{"formula": "Sc5W2C7 (scandium tungsten carbide)", "sg": "Cmmm", "xc": "anisotropic Eliashberg theory in PBEsol", "anisotropic Eliashberg Tc [K]": 0.0}